Computed values

According to r²SCAN, Zr3PdPt2In3 (P-62m) has an E_hull of 0.0 meV atom⁻¹, a cohesive energy of the solid of 5.28 eV atom⁻¹, a density of states at the Fermi energy of 0.28 per eV per atom, a band value of the electronic specific heat coefficient of 5.94 mJ/(mol K²), a density ρ of 10.57 g cm⁻³ and a formation energy with SOC of -0.861 eV atom⁻¹.

According to r²SCAN, Hf2ZrInC (P4/mmm) has an E_hull of 94 meV atom⁻¹, a cohesive energy of the solid of 6.26 eV atom⁻¹, a density of states at the Fermi energy of 0.46 per eV per atom, a band value of the electronic specific heat coefficient of 5.45 mJ/(mol K²), a density ρ of 10.32 g cm⁻³ and a formation energy with SOC of -0.581 eV atom⁻¹.

According to r²SCAN, NpCo2 (R3m) has an E_hull of 2 meV atom⁻¹, a cohesive energy of the solid of 4.66 eV atom⁻¹, a density of states at the Fermi energy of 1.23 per eV per atom, a band value of the electronic specific heat coefficient of 8.70 mJ/(mol K²), a density ρ of 13.21 g cm⁻³ and a formation energy with SOC of -0.055 eV atom⁻¹.

At the r²SCAN level, Mg2Ag2Zn5Al (P4/mbm) shows an E_hull of 111 meV atom⁻¹, a cohesive energy of the solid of 2.02 eV atom⁻¹, a density of states at the Fermi energy of 0.27 per eV per atom, a band value of the electronic specific heat coefficient of 6.3 mJ/(mol K²) and a density ρ of 6.10 g cm⁻³.

According to r²SCAN, Ca3Pd4Si2 (C2/m) has an E_hull of 74 meV atom⁻¹, a cohesive energy of the solid of 4.32 eV atom⁻¹, a density of states at the Fermi energy of 0.45 per eV per atom, a band value of the electronic specific heat coefficient of 9.54 mJ/(mol K²) and a density ρ of 5.39 g cm⁻³.

According to r2SCAN+rVV10, Ga2TaNb2S6 (R32) has an E_hull of 81 meV atom⁻¹, a cohesive energy of the solid of 5.26 eV atom⁻¹, a density of states at the Fermi energy of 0.25 per eV per atom, a band value of the electronic specific heat coefficient of 6.4 mJ/(mol K²), a density ρ of 5.13 g cm⁻³ and a formation energy with SOC of -1.041 eV atom⁻¹.

At the r²SCAN level, CrRh6Pd (P4/mmm) shows an E_hull of 29 meV atom⁻¹, a cohesive energy of the solid of 5.08 eV atom⁻¹, a density of states at the Fermi energy of 0.99 per eV per atom, a band value of the electronic specific heat coefficient of 18.72 mJ/(mol K²) and a density ρ of 11.69 g cm⁻³.

At the r²SCAN level, Pd2RhTe2 (Ibam) shows an E_hull of 0.0 meV atom⁻¹, a cohesive energy of the solid of 4.02 eV atom⁻¹, a density of states at the Fermi energy of 0.33 per eV per atom, a band value of the electronic specific heat coefficient of 3.85 mJ/(mol K²), a density ρ of 9.73 g cm⁻³ and a formation energy with SOC of -0.369 eV atom⁻¹.

According to r²SCAN, ScNb6Sn5 (R-3m) has an E_hull of 0.0 meV atom⁻¹, a cohesive energy of the solid of 5.22 eV atom⁻¹, a density of states at the Fermi energy of 0.37 per eV per atom, a band value of the electronic specific heat coefficient of 10.3 mJ/(mol K²), a density ρ of 8.02 g cm⁻³ and a formation energy with SOC of -0.311 eV atom⁻¹.

According to r²SCAN, Ni12AlSb3 (P4/mmm) has an E_hull of 24 meV atom⁻¹, a cohesive energy of the solid of 4.37 eV atom⁻¹, a density of states at the Fermi energy of 0.54 per eV per atom, a band value of the electronic specific heat coefficient of 20.3 mJ/(mol K²), a density ρ of 9.37 g cm⁻³ and a formation energy with SOC of -0.175 eV atom⁻¹.

According to r²SCAN, MgRhSi3 (Imm2) has an E_hull of 120 meV atom⁻¹, a cohesive energy of the solid of 4.56 eV atom⁻¹, a density of states at the Fermi energy of 0.23 per eV per atom, a band value of the electronic specific heat coefficient of 2.70 mJ/(mol K²) and a density ρ of 4.47 g cm⁻³.

According to r²SCAN, Pu3F8 (Pm-3m) has an E_hull of 71 meV atom⁻¹, a cohesive energy of the solid of 5.52 eV atom⁻¹, a density of states at the Fermi energy of 0.76 per eV per atom, a band value of the electronic specific heat coefficient of 19.8 mJ/(mol K²), a density ρ of 7.81 g cm⁻³ and a formation energy with SOC of -3.934 eV atom⁻¹.